DFT results

At the r2SCAN+rVV10 level, tetragonal Na4Rh2As4F (P4/mnc) shows a volume of the conventional unit cell of 401.1 Å³, a number of formula units Z of 2 and a volume per atom of 18.23 Å³.
According to PBEsol, beta-Zr has a volume of the conventional unit cell (2 atoms) of 43.40 Å³.
According to MACE-MPA-0 (machine-learned potential), rhombohedral Sc2InAlN4 (R3m) has a volume of the conventional unit cell (hexagonal axes) of 267.8 Å³ and a number of atoms in the cell of 24.
At the PBE level, Cu2InAlO4 (P2/m) shows a volume of the conventional unit cell of 98.56 Å³ and a number of formula units Z of 1.
At the B3LYP level, orthorhombic KNb3O8 (Cmcm) shows a volume of the conventional unit cell of 747.8 Å³ and a number of atoms in the cell of 48.
According to HSE06, hexagonal CuIn (P6/mmm) has a volume of the conventional unit cell (Z = 3) of 112.8 Å³ and a volume per atom of 18.81 Å³.
At the PBEsol level, wurtzite BeO shows a volume of the conventional unit cell of 27.55 Å³, a number of atoms in the cell of 4 and a volume per atom of 6.889 Å³.
According to AM05, trigonal SrAg2S2 (P-3m1) has a volume of the conventional unit cell of 107.3 Å³, a number of atoms in the cell of 5 and a volume per atom of 21.46 Å³.
According to r2SCANh+SOC, orthorhombic Ag2HgSiTe4 (Pmn21) has a volume of the conventional unit cell (16 atoms) of 501.1 Å³.
At the HSE06 level, Sc3ZnAl2 (P4/mmm) shows a volume of the conventional unit cell of 114.4 Å³ and a number of atoms in the cell of 6.
According to HSE06+D3, rhombohedral Li2HfCl6 (R-3) has a volume of the conventional unit cell (hexagonal axes) of 621.7 Å³, a number of formula units Z of 3 and a volume per atom of 23.03 Å³.
According to r2SCAN+rVV10, 4H(a)-TaSe2 has a volume of the conventional unit cell (12 atoms) of 265.8 Å³.
At the PBEsol level, tetragonal SnPb4S3Se2 (I4/mmm) shows a volume of the conventional unit cell (Z = 2) of 528.0 Å³.
At the PET-OMat-S (machine-learned potential) level, cubic BaSrTi2O6 (Fm-3m) shows a volume of the conventional unit cell of 508.1 Å³ and a number of atoms in the cell of 40.
At the PET-OMat-S+D3(BJ) (machine-learned potential) level, hexagonal KNbS2 (P63/mmc) shows a volume of the conventional unit cell of 157.7 Å³ and a number of atoms in the cell of 8.
At the PET-OMat-S (machine-learned potential) level, CuCrSnSe4 (Imma) shows a volume of the conventional unit cell of 630.2 Å³ and a number of formula units Z of 4.